crystal & symmetry & case & method & result \\
\hline
Cu3Si & P63/mmc & (0001) surface, sites: 1 & RPA, on RPBE's structures & ΔE_H* (RPA) -0.16 eV \\
intermetallic Pt$_2$Cu (0001) & P$\bar{3}$m1 & sites: 1 & RPA, on RPBE's structures & ΔE_H* (RPA) -0.35 eV; adsorption energy of OOH in the random phase approximation 4.29 eV; adsorption energy difference (H minus OOH) in the random phase approximation -4.64 eV \\
Hf$_2$Ta$_2$C$_3$N (001) & P4/mmm & sites: 1 & RPA, on RPBE's structures & ΔE_H* (RPA) -0.16 eV; ΔE_N* (RPA) 0.09 eV; E$_{ads}$(H) − E$_{ads}$(N) (RPA) -0.25 eV \\